DFT results

crystal, space group, system, theory, remark, result
half-Heusler MgPdSb, F-43m, -, GGA-PBEsol, -, formation energy -0.6 eV per atom
PtRuCuAl3, Pmm2, -, PET-OMAD-S (machine-learned potential), -, lowest optical phonon at the zone centre (negative if imaginary) 107.5 cm⁻¹
TiPt4Al, Cmmm, +2% biaxial strain in the (001) plane, PET-MAD-S 1.6 (machine-learned potential), -, lowest optical phonon at the zone centre (negative if imaginary) 55.25 cm⁻¹
CaFAt, P4/nmm, "two-dimensional crystal, 3 layers", rVV10, -, cleavage energy 0.3 J/m²
NiB, Cmcm, -, HISS, -, density of states within about 0.2 eV of the Fermi level 0.178 states/eV per atom; mean Fermi velocity 7.505 10⁵ m/s
CaSc2S4, Cmcm, -, r²SCAN, -, mean Bader basin volume (Ca) 13.4 Å³; mean Bader basin volume (Sc) 10.1 Å³; mean Bader basin volume (S) 28.0 Å³
C8H16N2O6, P21/c, -, r2SCAN+rVV10, -, energy above hull 173 meV/atom; cohesive energy 4.43 eV/atom; density 1.57 g/cm³
HoRuGe, Pnma, (101) surface plane, r²SCAN, -, surface energy 1.2 J/m²
SrCdInCl5, C2/c, -, r2SCAN+rVV10, -, field gradient Vzz (Sr) -4.24 ×10²¹ V/m²; field gradient's asymmetry (Sr) 0.33; quadrupole coupling size (Sr) 31.3 MHz; highest NQR line (Sr) 5.16 MHz; field gradient Vzz (Cd) -4.75 ×10²¹ V/m²; field gradient's asymmetry (Cd) 0.37
Ta6Cu3Ag, Amm2, -, PET-OMAD-S (machine-learned potential), -, shear modulus (Hill average) 51.27 GPa; Young's modulus (Hill average) 140.2 GPa; Poisson's ratio (Hill average) 0.367; longitudinal speed of sound in a polycrystal 4.098 km/s; transverse speed of sound in a polycrystal 1.878 km/s; elastic Debye temperature 251.0 K
HfMnFe6Al4, C2/m, -, rVV10, -, density of states within about 0.4 eV of the Fermi level 1.174 states/eV per atom; spin polarisation near the Fermi level -14.37 %; largest spin moment on one atom 2.036 μB
AgCuAl, Fmmm, -, SevenNet-0 (machine-learned potential), without LO-TO splitting, highest zone-center phonon frequency 329 cm⁻¹
Ta2V3Fe, R-3m, -, r²SCAN, -, Neel temperature 176 K; mean field temperature 223 K; magnon bandwidth 111 meV; fastest magnon speed 22 km/s
K4SiSeS3, P-43n, -, HSE, -, theoretical band gap 4.1 eV
SrMg3Te4, P3m1, -, r²SCAN, -, formation energy -1.2 eV per atom
LaPt4Hg, F-43m, -, DFT-LDA, -, formation energy -0.8 eV per atom